Calculated properties

Task: estimate the HSE06+D3(BJ) result for IF3 (space group Cmc21) (at 1 GPa).
Answer: wavenumber of the lowest-lying optical phonon at the Brillouin zone centre (negative if imaginary) 38.74 cm-1

Task: estimate the r2SCAN+SOC result for strontium fluorapatite (space group P63/m).
Answer: spin-splitting energy ΔE (VB) 0.00 meV, coefficient α of the SOC-induced valence-band spin splitting 0.00 eV Å, conduction band spin-splitting energy 0.00 meV and CB spin-splitting coefficient α 0.00 eV Å

Task: estimate the AM05 result for Ru3Ni (space group P4/mmm).
Answer: electronic density of states near the Fermi level (within about 0.2 eV) 1.345 states/eV per atom and Fermi-surface average of vF 3.836 10⁵ m/s

Q: What does HSE06 hybrid DFT give for Ba3HfV2O9 (space group C2)?
A: The theoretical band-gap energy is 2.58 eV.

Task: estimate the HSE06 hybrid DFT result for barium zincate (space group Cmcm) (at 8 GPa).
Answer: theoretical band-gap energy 4.17 eV

Task: estimate the r2SCAN+rVV10 with HSE06 band edges result for interstitial Sb in Ga4Sb3As (space group P-43m) (in the growth that favours it most) (remark: further charges may be stable).
Answer: formation energy in the +3 charge state with the Fermi level at the valence band maximum 3.06 eV

Q: What does HSE06 hybrid DFT give for NiPdPuO6 (space group P-31c)?
A: The theoretical minimum vertical gap between the valence and conduction bands is 2.12 eV.

Task: estimate the TM result for V2Ir3Mg (space group P4/mmm) (on the lattice of V2Ir3Al).
Answer: electronic density of states near the Fermi level (within about 0.2 eV) 0.894 states/eV per atom

Q: What does r2SCAN+rVV10 with HSE06 band edges give for orthorhombic SrN6(001) with an orthorhombic Zn2SnO4(001) [spinel (100)] overlayer?
A: The valence band step from SrN6 to Zn2SnO4 is -0.16 eV and the conduction band step from SrN6 to Zn2SnO4 is -2.26 eV.

Q: What does r2SCAN+rVV10 give for Ag2In2TeSe3 (space group C2) (at 300 K)?
A: The size of cubic forces relative to harmonic forces in per cent for classical thermal motion is 24, the four-phonon percentage of the total scattering rate of heat-carrying phonons is 38 and the off-diagonal contribution to lattice thermal conductivity in percent is 17.

Q: What does r2SCAN+rVV10 give for glassy Hf/Sr-doped Al2O3 (17 cation % Hf and 6 cation % Sr) (remark: a learned potential made the glass)?
A: The dens. is 4.66 g/cc.

Task: estimate the r2SCAN meta-GGA result for La2Sn (space group Pnma).
Answer: width of the energy range where the principal components of Re ε differ in sign 0.00 eV and mean imaginary part of the interband dielectric function from 800 to 2500 nm 34